Simulation summary

At the DFT-PBEsol level, tetragonal CsRbHfCl₄Br₂ (space group I4̄m2, tetragonal) shows a unit cell volume (Z = 2) of 563.6 Å³.